| Crystal | Symmetry | Functional | Remark | Result |
|---|---|---|---|---|
| SbTi₅ | Cmmm, No. 65 | MACE-MPA-0 (machine-learned potential) | doubtful: it relaxed to a cell whose proportions differ from the given one's by over 8% | unit cell volume 211.3 Å³; number of formula units Z 2; volume per atom 17.61 Å³ |
| Cd₄MnTe₅ | I-4, No. 82 | DFT-r2SCAN | - | cell volume V 689.8 Å³; number of formula units Z 2; volume per atom 34.49 Å³ |
| B₂BaCdO₅ | C2, No. 5 | SevenNet-0 (machine-learned potential) | - | cell volume (18 atoms) 263.8 Å³ |
| Ag₂CuPSe₄ | I-4, No. 82 | DFT-r2SCAN | - | unit cell volume 372.5 Å³; number of formula units Z 2; volume per atom 23.28 Å³ |